When cubic NiMgCaH4 (P2_13, No. 198) is calculated with r2SCAN+rVV10, the unit cell volume (Z = 4) is 296.5 Å³.
We ran r2SCAN+U on trigonal NbNiCl6 (P312, No. 149) and found that its unit cell volume is 207.8 Å³, its number of atoms in the cell is 8 and its volume per atom is 25.98 Å³.
We ran DFT-r2SCAN on hexagonal Ti5Ge3 (P6_3/mcm, No. 193) and found that its unit cell volume is 256.3 Å³, its number of atoms in the cell is 16 and its volume per atom is 16.02 Å³.
We ran optB88-vdW on monoclinic SrC2 and found that its unit cell volume is 230.6 Å³ and its number of atoms in the cell is 12.
When cubic FeRbF3 (Pm-3m, No. 221) is calculated with DFT-r2SCAN (remark: not the ground state), the volume of the unit cell is 71.55 Å³ and the number of atoms in the cell is 5.
We ran PET-OMat-S (machine-learned potential) on Pd2GeSi (Pmc21) and found that its cell volume (8 atoms) is 127.0 Å³.
When monoclinic NpLiF4 (C2/c, No. 15) is calculated with r2SCAN+U, the unit cell volume is 323.0 Å³ and the number of atoms in the cell is 24.
We ran DFT-r2SCAN on tetragonal InAu2Lu2 (P4/mbm, No. 127) and found that its unit cell volume (10 atoms) is 221.1 Å³.
We ran PET-OMat-S+D3(BJ) (machine-learned potential) on cubic perovskite NbNaO3 and found that its cell volume (Z = 1) is 63.41 Å³.
We ran DFT-HSE06 on tetragonal Al2InPdBa (I4mm, No. 107) and found that its unit cell volume is 239.8 Å³ and its number of atoms in the cell is 10.
When tetragonal Co5Fe4 (I4/mmm, No. 139) is calculated with DFT-r2SCAN, the cell volume V is 204.5 Å³ and the number of formula units Z is 2.
When hexagonal Re3Mo4W5C12 (P-6, No. 174) is calculated with DFT-r2SCAN, the cell volume V is 246.0 Å³ and the number of formula units Z is 1.